At the r2SCAN meta-GGA level, AuS (No. 15) shows an EFG V_zz (S) of 5.82 ×10²¹ V/m², an EFG asymmetry (S) of 0.37, an abs(C_Q) for S of 9.77 MHz and a frequency of the uppermost S NQR line of 4.99 MHz. According to r2SCAN meta-GGA, Cr₄InNiSe₈ (No. 216) has a m_e* of 0.76 m₀. According to r2SCAN+rVV10, Na2ScNpTe4 (P2/m) has a DOS effective mass m_d* of the conduction band of 1.2 m₀, a conduction-band effective DOS at 300 K of 3.3e+19 cm⁻³, an energy offset of the next same-spin conduction band of 0.01 eV, an effective hole mass of 1.2 m₀, a m_dh* of 1.3 m₀ and an effective valence band density of states (300 K) of 3.6e+19 cm⁻³. At the r2SCAN meta-GGA level, Al₃Ba₃N₅ (No. 2) shows a theoretical energy band gap of 2.10 eV. According to r2SCAN shifted to the HSE06 gap, K₂PdC₂O₆ (No. 12) has a zero-frequency electronic refractive index of 1.70, a high-frequency dielectric constant of 2.88, a n(589 nm) of 1.73, an optical birefringence (λ → ∞) of 0.210, a birefringence value (Δn) at λ = 589 nm of 0.237 and an Abbe number V_d of 27. According to r2SCAN with HSE06 band edges, a missing Ca atom (v_{Ca}) in two-layer pseudowollastonite (CaSiO₃) (No. 15) (on the 4c site with fractional coordinates (0.25, 0.25, 0)) (remark: further charges may be stable) has a zero-phonon line (ZPL) for electron capture at q = -1 of 4.21 eV, a Franck–Condon relaxation energy on electron trapping by the -1 charge state of 1.67 eV, an average phonon energy for electron capture in charge state -1 of 70 meV, a lower bound on the electron–phonon coupling strength (Huang–Rhys S) for electron capture at defect charge -1 of 23.9, a configuration-coordinate crossing-point barrier for electron capture by the -1 charge state of 0.97 eV and a luminescence peak if a centre of charge -1 captures an electron radiatively of 2.55 eV. According to r2SCAN meta-GGA, LaCu2AlS4 (I222) has a heat of formation of -1.26 eV atom⁻¹. According to HSE06 + SOC, n-type carriers in Sc₂MgS₄ thiospinel has a maximum power factor per unit relaxation time (PF/τ) for Seebeck magnitudes ≥ 100 μV/K at 300 K of 3.1 ×10¹⁰ W/(m K² s) and a maximum power factor per unit relaxation time (PF/τ) for Seebeck magnitudes ≥ 100 μV/K at 600 K of 26 ×10¹⁰ W/(m K² s).